{"formula": "rubidium iron chloride (Rb3FeCl5)", "sg": "I422, #97", "xc": "r2SCAN+U+rVV10 shifted to the HSE06 gap", "refractive index at 589 nm (across c)": 1.66, "refractive index at 589 nm (along c)": 1.67}
{"formula": "C5H2Cl3N", "sg": "P21/c, #14", "xc": "r2SCAN+rVV10 shifted to the HSE06 gap", "refractive index at 589 nm (at 29° from a)": 1.56, "refractive index at 589 nm (at 35° from c)": 1.93, "refractive index at 589 nm (along b)": 2.13}
{"formula": "Ca(HSeO3)2·H2O", "sg": "P-1, #2", "xc": "r2SCAN shifted to the HSE06 gap", "refractive index at 589 nm (at 45° from c)": 1.71, "refractive index at 589 nm (at 44° from a)": 1.72, "refractive index at 589 nm (at 28° from b)": 1.79}
{"formula": "Li2TiOS2", "sg": "P21/c, #14", "xc": "r2SCAN shifted to the HSE06 gap", "refractive index at 589 nm (along c)": 2.18, "refractive index at 589 nm (along b)": 2.33, "refractive index at 589 nm (perpendicular to the bc plane)": 2.56}
{"formula": "cesium lead thorium sulfide (Cs2PbThS4)", "sg": "P2/m, #10", "xc": "r2SCAN+rVV10 shifted to the HSE06 gap", "refractive index at 589 nm (perpendicular to the ab plane)": 2.34, "refractive index at 589 nm (along b)": 2.51, "refractive index at 589 nm (along a)": 2.56}
{"formula": "C10H4Br4N2", "sg": "Cc, #9", "xc": "r2SCAN+rVV10 shifted to the HSE06 gap", "refractive index at 589 nm (at 15° from a)": 1.75, "refractive index at 589 nm (along b)": 2.00, "refractive index at 589 nm (at 42° from c)": 2.08}
{"formula": "C12H13CuN3O8", "sg": "P-1, #2", "xc": "r2SCAN+rVV10 shifted to the HSE06 gap", "refractive index at 589 nm (at 51° from b)": 1.50, "refractive index at 589 nm (at 38° from a)": 1.86, "refractive index at 589 nm (at 37° from c)": 1.91}
{"formula": "C12H19NNiSi", "sg": "P-1, #2", "xc": "r2SCAN+rVV10 shifted to the HSE06 gap", "refractive index at 589 nm (at 41° from a)": 1.69, "refractive index at 589 nm (nearly perpendicular to the ac plane)": 1.78, "refractive index at 589 nm (at 41° from c)": 1.96}